Computed values

[r²SCAN] CuAu-type In0.5Ga0.5As, carbon-for-arsenic substitution neighboring a zinc-for-gallium substitution, chemically ordered alloy (remark: at or just beyond a band edge in HSE06): E(−1/−2) - E_VBM = -0.27 eV
[PBE0] o-hafnium(IV) oxide (space group No. 29), fluorine-for-oxygen substitution neighboring a silicon-for-hafnium substitution (remark: some electrons of F_O–Si_Hf(-3) may be the host's own; some electrons of F_O–Si_Hf(-5) may be the host's own; F_O–Si_Hf(-5) may not be converged; the host may rearrange around F_O–Si_Hf(-5)): E(−3/−5) - E_VBM = 6.04 eV
[r2SCAN with HSE06 band edges] CaAu2O4 (space group No. 88), cobalt-for-calcium substitution: E(+1/0) - E_VBM = 1.07 eV, E_CBM - E(+1/0) = 2.28 eV
[r2SCAN with HSE06 band edges] antifluorite diberyllium carbide, beryllium interstitial (remark: further charges may be stable): E(+2/+1) - E_VBM = 1.84 eV, E_CBM - E(+2/+1) = 0.08 eV, E(+1/0) - E_VBM = 1.89 eV, E_CBM - E(+1/0) = 0.02 eV
[HSE06] ordered Ga0.2Al0.8Sb (space group No. 44), aluminum vacancy, Wyckoff 4d, x = 0, y = 0.4, z = 0.0 (remark: further charges may be stable): E(+1/−1) - E_VBM = 0.41 eV, E_CBM - E(+1/−1) = 1.19 eV
[HSE06] scandium orthotantalate (space group No. 30), fluorine-for-oxygen substitution, on the 4c site with fractional coordinates (0.19, 0.21, 0.29) (remark: further charges may be stable): E(+1/0) - E_VBM = 4.94 eV, E_CBM - E(+1/0) = 0.31 eV
[HSE06] SrAlF5 (space group P21/c), interstitial H: E(+1/−1) - E_VBM = 6.58 eV, E_CBM - E(+1/−1) = 3.24 eV
[HSE06] amorphous AlNO (atomic ratio Al:N:O = 42.9:14.3:42.9), fluorine-for-oxygen substitution, averaged over sites (remark: this method failed its lab check in oxides; a learned potential made the glass; the carrier often lies away from the defect): E(+1/−1) - E_VBM = 3.88 eV, E_CBM - E(+1/−1) = 0.69 eV